At the DFT (PBEsol) level, neutral iridium on the lanthanum site (IrLa) (4-fold site) in La-Ir-Au compound La3IrAu (Cmcm) (supercell size: 30 atoms, reference: pure elements) shows a defect formation enthalpy ΔHf of 2.58 eV.

According to r2SCAN meta-GGA, neutral nitrogen on the gallium site (NGa) in Sc3GaN (scandium gallium nitride) (Pm-3m) (supercell size: 35 atoms, reference: pure elements) has a defect formation enthalpy ΔHf of 1.90 eV.

According to BEEF-vdW, a neutral Ni vacancy (site 1 of 4) in Zr2CoNi9 (P4/mmm) (48-atom cell, from the pure elements) (remark: doubtful: it includes the strain energy of another functional's geometry) has a defect formation enthalpy ΔHf of 1.47 eV.

At the r2SCAN meta-GGA level, a neutral manganese interstitial (Mn_i) in RaMnTeO6 (P312) (supercell size: 27 atoms, reference: pure elements) shows a defect formation enthalpy ΔHf of 0.79 eV.

According to r2SCAN+rVV10, a neutral Se vacancy in Sr5PtSe4 (R-3m) (Se-rich) has a defect formation enthalpy ΔHf of 4.63 eV.

According to r2SCAN+SOC, a neutral missing gallium atom (VGa) in Ru2GaP (ruthenium gallium phosphide) (P4/mmm) (supercell size: 32 atoms, reference: pure elements) (remark: doubtful: it includes the strain energy of another functional's geometry) has a defect formation enthalpy ΔHf of 1.25 eV.

According to BEEF-vdW, neutral molybdenum on the tellurium site (MoTe) (site 1 of 3) in MoSTe (P3m1) (supercell size: 36 atoms, reference: pure elements) (remark: doubtful: it includes the strain energy of another functional's geometry) has a defect formation enthalpy ΔHf of 3.44 eV.

According to r2SCAN+rVV10, neutral antimony on the iron site (SbFe) in BaFe4Sb12 (barium iron antimonide) (Im-3) (supercell size: 34 atoms, reference: pure elements) has a defect formation enthalpy ΔHf of 1.24 eV.

According to DFT-LDA, a neutral missing oxygen atom (VO) (next to 3 Sc and 1 Zn) in MgSc4ZnO8 (magnesium scandium zinc oxide) (R3m) (supercell size: 28 atoms, reference: pure elements) (remark: doubtful: it includes the strain energy of another functional's geometry) has a defect formation enthalpy ΔHf of 6.41 eV.

According to DFT (PBEsol), a neutral Gd vacancy in GdH3 (P-3c1) (24-atom cell, Gd-rich) has a defect formation enthalpy ΔHf of 6.62 eV.

According to r2SCAN meta-GGA, a neutral S vacancy in Mg3ZnS4 (P-43m) (S-rich) has a defect formation enthalpy ΔHf of 4.53 eV.

At the MS-PBEl level, neutral selenium on the tellurium site (SeTe) (site 2 of 4) in In6GaTe4Se3 (Cm) (supercell size: 42 atoms, reference: pure elements) (remark: doubtful: it includes the strain energy of another functional's geometry) shows a defect formation enthalpy ΔHf of -0.15 eV.

According to r2SCAN+rVV10, a neutral missing iodine atom (VI) in Rb3Au3I8 (rubidium gold iodide) (C2/c) (I-rich) has a defect formation enthalpy ΔHf of 0.91 eV.

According to DFT (PBEsol), a neutral missing strontium atom (VSr) in Sr-Ru-Ga compound Sr2RuGa3 (P63/mmc) (supercell size: 36 atoms, reference: pure elements) has a defect formation enthalpy ΔHf of 1.76 eV.

At the DFT-LDA level, a neutral missing selenium atom (VSe) (site 1 of 2) in NbW3S4Se4 (P-6m2) (supercell size: 36 atoms, reference: pure elements) (remark: doubtful: it includes the strain energy of another functional's geometry) shows a defect formation enthalpy ΔHf of 3.31 eV.

According to r2SCAN meta-GGA, a neutral F vacancy in CaF2 (Fm-3m) (F-rich) has a defect formation enthalpy ΔHf of 7.03 eV.

At the BEEF-vdW level, neutral silicon on the niobium site (SiNb) in NbSi4C5 (R3m) (supercell size: 40 atoms, reference: pure elements) (remark: doubtful: it includes the strain energy of another functional's geometry) shows a defect formation enthalpy ΔHf of -0.70 eV.

According to DFT (PBEsol), a neutral Cu vacancy in YCu4Ga8 (C2/m) (26-atom cell, from the pure elements) has a defect formation enthalpy ΔHf of 0.27 eV.

According to r2SCAN+U, a neutral missing iron atom (VFe) in Cs3Fe2F9 (cesium iron fluoride) (P63/mmc) (Fe-rich) has a defect formation enthalpy ΔHf of 10.80 eV.

According to r2SCAN meta-GGA, a neutral Sc vacancy (site 3 of 3) in Sc4TeSe3 (Pmmm) (32-atom cell, from the pure elements) has a defect formation enthalpy ΔHf of 0.15 eV.

According to r2SCAN+U, a neutral missing nickel atom (VNi) in Ni19FeO20 (nickel iron oxide) (P-1) (Ni-rich) has a defect formation enthalpy ΔHf of 0.57 eV.

According to r2SCAN meta-GGA, a neutral missing nickel atom (VNi) in Ni-Pt compound NiPt8 (I4/mmm) (Ni-rich) has a defect formation enthalpy ΔHf of 1.04 eV.

According to HSE06 hybrid DFT, a neutral Pd vacancy (site 2 of 5) in CrPd14Ga (P4/mmm) (32-atom cell, from the pure elements) (remark: doubtful: it includes the strain energy of another functional's geometry) has a defect formation enthalpy ΔHf of 1.28 eV.

According to r2SCAN meta-GGA, a neutral missing bismuth atom (VBi) in eulytite-type Bi4Ge3O12 (Bi-rich) has a defect formation enthalpy ΔHf of 8.00 eV.